[r²SCAN] Ta5Mn4Rh (P4/mmm): Ta 5d partial density of states at the Fermi level per eV per Ta atom = 0.34, Mn 3d partial density of states at the Fermi level per eV per Mn atom = 0.24, Rh 4d partial density of states at the Fermi level per eV per Rh atom = 0.52